orthorhombic BaP (Pbca) was studied in r²SCAN+rVV10, where its S$_{vib}$ at 50 K equals 12.4 J/(mol K), its S$_{vib}$ at 100 K equals 31.6 J/(mol K), its S$_{vib}$ at 200 K equals 59.6 J/(mol K), its S$_{vib}$ at 298 K equals 77.8 J/(mol K), its S$_{vib}$ at 600 K equals 111.6 J/(mol K) and its S$_{vib}$ at 1000 K equals 136.8 J/(mol K). tetragonal Mg$_5$AuZn$_4$ (P4/mmm) was studied in r²SCAN, where its energy above the hull (EAH) equals 90 meV/atom, its atomization energy per atom equals 1.97 eV atom⁻¹, its D(E$_F$) equals 0.29 per eV per atom, its bare linear specific-heat coefficient γ$_b$ equals 6.9 mJ/(mol K²), its crystallographic density D$_x$ equals 5.54 g cm⁻³ and its formation energy E$_f$ calculated with spin–orbit coupling (SOC) equals -0.185 eV atom⁻¹. Within r²SCAN, AgMo$_6$Se$_8$ Chevrel phase is found to have an energy above the hull (EAH) of 41 meV/atom, an atomization energy per atom of 4.35 eV atom⁻¹, a D(E$_F$) of 0.68 per eV per atom, a bare linear specific-heat coefficient γ$_b$ of 24.0 mJ/(mol K²) and a crystallographic density D$_x$ of 6.93 g cm⁻³. Si$_6$Ta$_{34}$Zr$_{60}$ glass was studied in r²SCAN (remark: a learned potential made the glass), where its vibrational entropy at room temperature equals 4.73 k_B per atom and its zero-point vibrational energy equals 25.5 meV/atom. tetragonal Fe$_3$CoIn$_4$ (P4/mmm) was studied in PBEsol+DMFT, where its electronic specific-heat coefficient γ equals 105.12 mJ/(mol K²). trigonal Zr$_3$TiSb$_2$As$_2$ (P3m1) was studied in r²SCAN, where its energy above the hull (EAH) equals 6 meV/atom, its atomization energy per atom equals 5.13 eV atom⁻¹, its D(E$_F$) equals 0.32 per eV per atom, its bare linear specific-heat coefficient γ$_b$ equals 6.00 mJ/(mol K²), its crystallographic density D$_x$ equals 6.88 g cm⁻³ and its formation energy E$_f$ calculated with spin–orbit coupling (SOC) equals -1.061 eV atom⁻¹. Within r²SCAN, B$_{24}$Fe$_{56}$Ta$_{20}$ glass (remark: a learned potential made the glass) is found to have a vibrational entropy at room temperature of 3.13 k_B per atom and a zero-point vibrational energy of 49.0 meV/atom. Experimentally, TlF (Pbcm) has a standard entropy of 95.7 J/(mol K) (rhomb, 298 K). orthorhombic TlF (Pbcm) was studied in r²SCAN+rVV10, where its S$_{vib}$ at 50 K equals 20.6 J/(mol K), its S$_{vib}$ at 100 K equals 42.2 J/(mol K), its S$_{vib}$ at 200 K equals 71.6 J/(mol K), its S$_{vib}$ at 298 K equals 90.6 J/(mol K), its S$_{vib}$ at 600 K equals 124.6 J/(mol K) and its S$_{vib}$ at 1000 K equals 150.0 J/(mol K). Within r²SCAN, tetragonal Sc$_2$PdGa$_8$ (P4/mmm) is found to have an energy above the hull (EAH) of 2 meV/atom, an atomization energy per atom of 3.67 eV atom⁻¹, a D(E$_F$) of 0.30 per eV per atom, a bare linear specific-heat coefficient γ$_b$ of 7.9 mJ/(mol K²) and a crystallographic density D$_x$ of 6.67 g cm⁻³. monoclinic KOH·4H$_2$O (P2$_1$/c) was studied in r²SCAN+rVV10, where its S$_{vib}$ at 50 K equals 22 J/(mol K), its S$_{vib}$ at 100 K equals 68 J/(mol K), its S$_{vib}$ at 200 K equals 147 J/(mol K), its S$_{vib}$ at 298 K equals 212 J/(mol K), its S$_{vib}$ at 600 K equals 360 J/(mol K) and its S$_{vib}$ at 1000 K equals 495 J/(mol K). orthorhombic LaRu$_2$GeN (Cmcm) was studied in r²SCAN, where its energy above the hull (EAH) equals 16 meV/atom, its atomization energy per atom equals 5.75 eV atom⁻¹, its D(E$_F$) equals 0.46 per eV per atom, its bare linear specific-heat coefficient γ$_b$ equals 5.40 mJ/(mol K²) and its crystallographic density D$_x$ equals 8.72 g cm⁻³. tetragonal MgHf$_2$Ni$_9$ (P4/mmm) was studied in PBEsol+DMFT, where its electronic specific-heat coefficient γ equals 41.26 mJ/(mol K²).